DFT results

When MgHfMoO₆ (space group P4₂nm) is calculated with r²SCAN, the r2SCAN band gap without spin-orbit coupling is 2.15 eV.

When Ac2(CN2)NI (space group Cmmm) is calculated with r²SCAN, the r2SCAN band gap without spin-orbit coupling is 1.74 eV.

When C₁₆H₁₈O₆ (space group P1̄) is calculated with r²SCAN, the r2SCAN band gap without spin-orbit coupling is 2.43 eV.

We ran r²SCAN on tetragonal BaWO₄ and found that its r2SCAN band gap without spin-orbit coupling is 5.25 eV.

We ran r²SCAN on delta-NH₄Br and found that its r2SCAN band gap without spin-orbit coupling is 4.87 eV.

We ran r²SCAN on C₇H₈N₂O₂ (space group P1̄) and found that its r2SCAN band gap without spin-orbit coupling is 2.59 eV.

We ran r²SCAN on LiCuSe (space group Pnma) and found that its r2SCAN band gap without spin-orbit coupling is 1.07 eV.

We ran r²SCAN on Ag(C₆H₆N₄)(PF₆) (space group P1̄) and found that its r2SCAN band gap without spin-orbit coupling is 3.68 eV.

When C11H7ClN4O (space group P-1) is calculated with r²SCAN, the r2SCAN band gap without spin-orbit coupling is 2.56 eV.

We ran r²SCAN on SrGeAs₂ (space group C2/c) and found that its r2SCAN band gap without spin-orbit coupling is 0.80 eV.

We ran r²SCAN on Rb2Ag2SnCl6 (space group C2/m) and found that its r2SCAN band gap without spin-orbit coupling is 2.52 eV.

We ran r²SCAN on C17H17ClN2O3 (space group P-1) and found that its r2SCAN band gap without spin-orbit coupling is 2.65 eV.

We ran r²SCAN on AgAuAl₂Te₄ (space group I4̄) and found that its r2SCAN band gap without spin-orbit coupling is 1.21 eV.

When InGaThBr₆ (space group P3̄1c) is calculated with r²SCAN, the r2SCAN band gap without spin-orbit coupling is 2.93 eV.

We ran r²SCAN on Ba2Nb2O7 (space group Cmc21) and found that its r2SCAN band gap without spin-orbit coupling is 3.27 eV.

We ran r²SCAN on GeWO₄ (space group C2/c) and found that its r2SCAN band gap without spin-orbit coupling is 1.86 eV.